According to r2SCAN with independent particles and G0W0's gap, where absorption reaches 1 per μm, ordered Mg0.75Zn0.25Te in P-43m has a photon energy at which absorption reaches 1 per μm of 3.50 eV.